First-principles data

Ag<sub>2</sub>HgPdCl<sub>6</sub> (P-1, triclinic) / r2SCAN+rVV10 / mean Ag Bader volume: 18.6 Å3 / mean Hg Bader volume: 22.3 Å3 / mean Pd Bader volume: 16.6 Å3 / mean Cl Bader volume: 26.2 Å3
AgNiSbS<sub>3</sub> (P2<sub>1</sub>2<sub>1</sub>2<sub>1</sub>, orthorhombic) / r2SCAN with HSE06 band edges / p-type pinning energy E<sub>pin</sub>(p) − E<sub>VBM</sub>: 0.51 eV / n-type Fermi-level limit below the conduction band edge: 0.37 eV
ZnBe<sub>2</sub>Si<sub>3</sub>N<sub>6</sub> (C2, monoclinic) / DFT-r2SCAN / ΔH<sub>f</sub>: -1.2 eV atom⁻¹
AlCrIrO<sub>6</sub> (P4<sub>2</sub>nm, tetragonal) / r2SCAN+U / electron occupation of the 2p subshell per oxygen atom: 4.9 / oxygen 2p band centre (filled states only, valence band top at zero): -3.97 eV
Co-P-Y glass (18 at.% P and 11 at.% Y, balance Co) / DFT-r2SCAN (remark: a learned potential made the glass) / density: 7.342 g/cm3 / energy of formation ΔE<sub>f</sub>: -0.261 eV atom⁻¹
c-In<sub>2</sub>O<sub>3</sub>, C at the O position (C<sub>O</sub>) / DFT-HSE06 (remark: the host may rearrange around C_O(+4)) / spin magnetic moment in the +4 charge state: 0 μ_B
Ba2YCu5S6 (C2/m), electrons / HSE06 + SOC / Seebeck coefficient (1e+18 cm⁻³ doping, 900 K): -614 μV K⁻¹ / Seebeck coefficient (1e+19 cm⁻³ doping, 900 K): -416 μV K⁻¹ / Seebeck coefficient (1e+20 cm⁻³ doping, 900 K): -220 μV K⁻¹ / Seebeck coefficient (1e+21 cm⁻³ doping, 900 K): -79 μV K⁻¹
BiGaGe<sub>2</sub>Te<sub>6</sub> (R3, rhombohedral), temperature: 600, bands: hse06, carriers: holes, doping: 19 / AMSET without the carriers' screening of phonons (r2SCAN's bands fitted to HSE06's, with spin-orbit coupling) / μ<sub>p</sub> at 600 K from AMSET: 22 cm2/V·s / hole mobility μ<sub>h</sub> at 600 K along the second-highest-mobility axis (AMSET): 29 cm2/V·s / polar optical phonon (POP) fraction of intrinsic hole scattering at 600 K: 89 % / 1/τ<sub>POP</sub> (holes, pure crystal, 600 K): 99.0 per ps / μ<sub>p</sub> from AMSET at 600 K and 10¹⁹ holes/cm³: 18 cm2/V·s / σ (p = 10¹⁹ cm⁻³, 600 K, AMSET): 29 S/cm